Formula	Functional	Remark	Schottky barrier to the conduction band [eV]	Schottky barrier to the valence band [eV]
Pm-3m Pd$_{3}$Sn (100)/I4$_{1}$/amd ScPO$_{4}$ (110) interface	r2SCAN+rVV10 with HSE06 band edges	this method failed a lab check: a barrier's change between two metals on one substrate	2.22	4.49
Ti$_{2}$CCl$_{2}$–MoSSe monolayer (S side down) interface	r2SCAN+rVV10 with HSE06 band edges	this method failed a lab check: a barrier's change between two contacts, against spectra	0.348	1.60